Calculated properties

We ran DFT (PBEsol) on Li3B2 in I4_1/amd and found that its net magnetic moment is 0.00 μB per formula unit.

When BiTeO4 in Cc is calculated with r2SCAN meta-GGA, the total magnetic moment per formula unit is 0.00 μB.

We ran rev-vdW-DF2 on LiBiTe2 in P-3m1 and found that its net magnetic moment is 0.00 μB/formula unit.

We ran DFT (PBEsol) on Ti2VRu6Ge3 in I4/mmm (remark: the magnetic order is undecided) and found that its net moment is 0.00 μB/formula unit.

When Ca3MgNi6B2 in R-3m is calculated with r2SCAN meta-GGA, the total spin moment is 0.00 μB per formula unit.

When AgMoCl6 in C2 is calculated with r2SCAN+U+rVV10, the net moment m per formula unit is 1.00 Bohr magnetons.

When Ge3Te2Se in P3m1 is calculated with r2SCAN meta-GGA, the net magnetic moment is 0.00 μB per formula unit.

When MnPt in P4/mmm is calculated with DFT (PBE) (remark: in its own antiferromagnetic order), the total magnetic moment is 0.00 μB per formula unit.

We ran r2SCAN meta-GGA on Ag6PuF12 in R-3 and found that its total magnetic moment is 2.00 μB per formula unit.

When TiVO4 in I-4m2 is calculated with DFT (PBE), the magnetic moment is 0.99 μB per formula unit.

We ran r2SCAN meta-GGA on Y5C3P in P2/m and found that its M_tot is 0.00 μB per formula unit.

When UHf3Se8 in C2/m is calculated with r2SCAN+rVV10, the total spin moment per formula unit is 0.00 μB.

We ran r2SCAN meta-GGA on InMo2N3 in P-3m1 and found that its magnetic moment is 0.00 μB/formula unit.

When CuZnO2 in P-4m2 is calculated with DFT-LDA, the net magnetic moment is 0.70 μB per formula unit.

We ran r2SCAN+rVV10 on MgHfPt2Sb2 in I-42d and found that its magnetic moment is 0.00 μB/formula unit.

When Np(PO4)F in C2/m is calculated with r2SCAN meta-GGA, the net moment per formula unit is 0.00 μB.

We ran WC on Fe3N in P6322 and found that its net moment per formula unit is 6.05 μB.

We ran r2SCAN meta-GGA on NiPt2Sn4 in R-3m and found that its total spin moment is 0.00 μB per formula unit.

When BaMnSnS4 in Fdd2 is calculated with r2SCAN+rVV10, the magnetic moment is 0.00 μB per formula unit.

When MgFeSnO4 in P4122 is calculated with r2SCAN+U, the M_tot is 0.00 μB per formula unit.

We ran HSE06 hybrid DFT on Mn3CoRu5Bi3 in Imm2 (remark: another spin order may be lower) and found that its total spin moment per formula unit is 13.90 μB.

When MgInBr3 in Pnma is calculated with r2SCAN+rVV10, the net magnetic moment is 0.00 μB/formula unit.

When Hf4VCN4 in I4mm is calculated with DFT (PBEsol) (remark: another spin order may be lower), the M_tot is 1.44 μB per formula unit.

When LiMgGa in P4/nmm is calculated with r2SCAN meta-GGA, the total magnetic moment is 0.00 μB per formula unit.

When CsIrF6 in I-4m2 is calculated with r2SCAN meta-GGA (remark: the magnetic order is undecided), the net moment m per formula unit is 0.00 Bohr magnetons.

When HP-Bi2O3 is calculated with DFT (PBE), the total spin moment is 0.00 μB/formula unit.

When Be3As2 in P6_3/mmc is calculated with r2SCAN+rVV10, the M_tot is 0.00 μB per formula unit.

We ran r2SCAN meta-GGA on Ba3Ir2H12 in P-3m1 and found that its magnetic moment is 0.00 μB/formula unit.

When Mg9GdPb4 in I4/mcm is calculated with PBE+U (remark: another spin order may be lower), the net magnetic moment is 7.8 μB per formula unit.

When FeRuIr in Amm2 is calculated with r2SCAN meta-GGA, the total spin moment is 0.00 μB/formula unit.

We ran DFT (PBEsol) on Pr2Mn4Si3Ge in Amm2 (remark: doubtful; another spin order may be lower) and found that its total magnetic moment is 10.27 μB/formula unit.

When CrOF in I41md is calculated with r2SCAN+rVV10, the magnetic moment is 0.00 μB/formula unit.